First-principles data

| compound | space group | system | theory | remark | result | observed |
|---|---|---|---|---|---|---|
| bismuth manganese oxynitrate | P312, trigonal | - | r2SCAN+U+rVV10 | - | fractional change in magnetic moment per fractional change in volume 0.24; inverse volume compressibility 93.5 GPa | - |
| Ba₃GdFe₂O₉ | P3m1, trigonal | - | r2SCAN+U shifted to the HSE06 gap | - | refractive index in the long-wavelength limit 3.24; electronic dielectric constant 10.5; index of refraction n for 589 nm light 2.49; double refraction at long wavelengths 0.032; birefringence at 589 nm 0.251; threshold energy for direct absorption of 1 per micrometer 0.93 eV | - |
| potassium hexafluorobromate(V) | R3̄m, rhombohedral | negative charge carriers (e⁻) | r2SCAN + SOC | The electrons are so heavy that they may hop rather than move in bands, which the calculation assumes | Seebeck coefficient at 300 K and a carrier concentration of 1e+18 cm⁻³ -760 uV/K; Seebeck coefficient at 300 K and a carrier concentration of 1e+19 cm⁻³ -561 uV/K; Seebeck coefficient at 300 K and a carrier concentration of 1e+20 cm⁻³ -365 uV/K; Seebeck coefficient at 300 K and a carrier concentration of 1e+21 cm⁻³ -178 uV/K | - |
| Mg₂VI₆ | P3̄1m, trigonal | - | r2SCAN+U+rVV10 | - | V/N 33.7 Å^3/atom | - |
| Fe₃Ga₄ | C2/m, monoclinic | at 300 kelvin | r²SCAN | - | median phonon mean free path for heat conduction 22 nm; median group velocity of heat-carrying phonons 2.5 km s⁻¹; median phonon scattering time for heat-carrying modes 7.6 ps | - |
| β-(AlₓGa₁₋ₓ)₂O₃ (x = 0.375)/β-(AlₓGa₁₋ₓ)₂O₃ (x = 0.25) interface on a (001) β-Al₀.₅Ga₁.₅O₃ substrate | - | - | a dielectric-dependent hybrid + SOC | - | band offset CBM(second layer) − CBM(first layer) -0.235 eV; calculated bandgap of the first layer 5.87 eV; calculated bandgap of the second layer 5.55 eV | - |
| Hf3ZnN | Cmcm | - | r2SCAN+rVV10 | - | maximum directional plasma frequency ωp,max 5.40 eV | - |
| two-layer Mo₆AgTe₆ slab | - | - | r2SCAN+rVV10 | - | normal traction–separation stiffness 43.5 GPa/nm; in-plane interlayer spring constant per unit area (k∥) 18.5 GPa/nm; z_min(upper-layer nuclei) − z_max(lower-layer nuclei) 1.443 angstrom | - |
| La2MgIn2 | C2/m | - | r²SCAN | - | La 5d electron count per atom (filled states) 2.1; occupied La 5d band centre relative to EF -1.27 eV; La 4f electron count per atom (filled states) 0.1; occupied La 4f band centre relative to EF -0.77 eV; In 5s electron count per atom (filled states) 1.2; occupied In 5s band centre relative to EF -5.33 eV | - |
| rutile germanium(IV) oxide | - | Ga-on-Ge substitution adjacent to a F-on-O substitution | r²SCAN | - | binding energy for F_O[+1] + Ga_Ge[-1] → (F_O-Ga_Ge)[0] (energy released on pairing) 0.70 eV | - |
| orthorhombic calcium zirconium trioxide | - | - | r²SCAN | - | mean linear expansion coefficient α at 100 K 3.6 ppm/°C; mean linear expansion coefficient α at 200 K 6.9 ppm/°C; mean linear expansion coefficient α at 300 K 8.4 ppm/°C; mean linear expansion coefficient α at 400 K 9.1 ppm/°C; mean linear expansion coefficient α at 500 K 9.5 ppm/°C; mean linear expansion coefficient α at 700 K 9.8 ppm/°C | linear thermal expansion coefficient = 10.4 10⁻⁶/K |
| Rh₅IrS₈ | F4̄3m, cubic | - | r²SCAN | - | G 26.2 GPa; Young's modulus of elasticity 74.4 GPa; ν 0.42; mass density 6.80 g/cm^3; inverse volume compressibility 152 GPa; elastic anisotropy (universal index) 0.34 | - |
| Ti₄GeBi₂ | I4/mcm, tetragonal | - | r²SCAN | - | DOS at EF 0.89 per eV per atom | - |
| chalcopyrite magnesium silicon diphosphide | - | - | r²SCAN | - | conduction-band Fröhlich electron–phonon coupling constant 0.287; binding energy of the electron polaron 16 meV; polaron-renormalized electron effective mass 0.37 m_0; valence-band Fröhlich constant 0.326; polaron binding energy for holes 18 meV; h⁺ polaron eff. mass 0.45 m_0 | - |
| ZnCoCr₄O₈ | F4̄3m, cubic | - | HSE06 | - | calculated band gap 4.26 eV | - |
| calcium scandium oxide | Pnma, orthorhombic | under uniaxial strain of +4.5% in the [010] direction | r²SCAN | - | CBM effective mass 1.04 m_0 | - |
| Ca(OH)I | C2/m, monoclinic | - | r2SCAN+rVV10 | - | energy above hull (E_hull) 0.0 meV per atom; cohesive energy 4.25 eV per atom; mass density 3.71 g/cm^3; E_form (SOC) -2.026 eV per atom | - |
| Cd₂Be₄Se₃S₃ | P1, triclinic | - | r²SCAN | - | reciprocal of the direction-averaged inverse hole effective mass 0.538 m_0 | - |
| perovskite barium hafnium sulfide | - | - | r2SCAN + SOC | - | band gap Eg including spin-orbit coupling (r2SCAN) 1.17 eV | - |
| ZrPd₆In₅ | Immm, orthorhombic | - | r²SCAN | - | R at λ = 450 nm 47 %; R at λ = 550 nm 56 %; R at λ = 633 nm 59 %; R at λ = 650 nm 60 % | - |
| SrCaPd₂O₆ | Amm2, orthorhombic | under uniaxial strain of -1.6% in the [010] direction | PBEsol | doubtful | CBM effective mass 1.12 m_0 | - |
| Sr3CoSb2O9 | C2/m | - | r2SCAN+U | - | mass density 6.13 g/cm^3 | - |
| La₂AcHg | P4/mmm, tetragonal | - | r²SCAN | - | density of states at the Fermi level with spin-orbit coupling 1.25 per eV per atom | - |
| a-HfO₂/4H-SiC gate stack | - | - | r²SCAN | a learned potential made the glass | gate dielectric density 8.912 g/cm^3; electronic contribution to the insulator's dielectric constant 4.128 | - |